{"formula": "LiY6Ag", "sg": "P-6m2", "xc": "GGA-PBE", "cell volume V (8 atoms) [Å³]": 229.3}
{"formula": "Bi2O3", "sg": "I4/mmm", "xc": "r2SCAN+rVV10", "cell volume V (10 atoms) [Å³]": 172.7, "volume per atom [Å³]": 17.27}